Pb<sub>8</sub>S<sub>7</sub>Se [Cmmm], I substituting for S (I<sub>S</sub>) (site 2 of 3), 1 of 14 replaced by r2SCAN meta-GGA => calculated maximum gap around the Fermi energy 0.623 eV, calculated energy separation between the highest filled and lowest empty states 0.000 eV
Zn<sub>2</sub>GeSiN<sub>4</sub> [P2<sub>1</sub>], C substituting for N (C<sub>N</sub>), Wyckoff position 2a (0.44, 0.87, 0.39) by r2SCAN with HSE06 band edges => (3+/+) charge transition level above the VBM 0.07 eV, (3+/+) charge transition level below the CBM 4.09 eV, (+/0) charge transition level above the VBM 0.44 eV, (+/0) charge transition level below the CBM 3.71 eV, (0/-) charge transition level above the VBM 1.80 eV, (0/-) charge transition level below the CBM 2.36 eV
film of La<sub>0.8</sub>Y<sub>0.2</sub>O<sub>1.09</sub>N<sub>0.27</sub> on single-layer MoSe<sub>2</sub> by dielectric-dependent PBE0 (remark: a learned potential made the glass; this method failed its lab check) => calculated insulator band gap 3.286 eV
tantalum phosphide [I4<sub>1</sub>md], -0.8% [110] uniaxial strain by LAK => E<sub>strain</sub> 1.336 meV per atom, uniaxial stress σ (positive in tension) -3.375 GPa
cubic KCl(100)/rhombohedral Ba<sub>2</sub>BiSbO<sub>6</sub>(01-12) interface by r2SCAN+rVV10 => smallest cross-interface atomic separation 2.76 Å
HfMn<sub>2</sub>Ni<sub>9</sub> [P4/mmm] by DFT (PBEsol) => lowest optical-branch frequency at the BZ center (negative for an imaginary mode) 100.3 cm⁻¹
melt-quenched amorphous Al<sub>50</sub>N<sub>50</sub>, Ni substituting for Al (Ni<sub>Al</sub>), avg. over sites by HSE06 hybrid DFT (remark: this method failed its lab check in oxides; a learned potential made the glass; the carrier often lies away from the defect) => (+/0) charge transition level above the VBM 0.56 eV, (+/0) charge transition level below the CBM 2.96 eV, (+/-) charge transition level above the VBM 0.80 eV, (+/-) charge transition level below the CBM 2.72 eV
BaMgPdAu [R3m] by r2SCAN meta-GGA => intensity reflection coefficient at 450 nm 45 %, intensity reflection coefficient at 550 nm 56 %, intensity reflection coefficient at 633 nm 58 %, intensity reflection coefficient at 650 nm 58 %